Simulation summary

crystal & space group & method & remark & mixing enthalpy with respect to R3 NaAg₂BiBr₆ and R3 NaAg₂BiCl₆ [meV atom⁻¹] \\
\hline
BiAg₂NaBr₄Cl₂ & P1 & DFT-HSE06 & doubtful: it includes the strain energy of another functional's geometry & -0.059 \\